Computed values

Cu(OH)Br (P21/c) | r²SCAN+rVV10 | net moment 0.00 μB per atom
Au3Pd3Mn2 (Immm) | r2SCAN | net moment 1.09 μB per atom